DFT results

Task: estimate the r2SCAN, for the best-conducting or the mean polarisation result for Cs2LiCu5Se6 [P42/nnm].
Answer: ħω_p of the lowest plasmon (most conductive polarisation or polarisation average) 1.95 eV

Task: estimate the r2SCAN, for the best-conducting or the mean polarisation result for C15b ZrCu5 (remark: above a zero of ε1 at 0.42 eV that is too damped to count).
Answer: ħω_p of the lowest plasmon (most conductive polarisation or polarisation average) 9.95 eV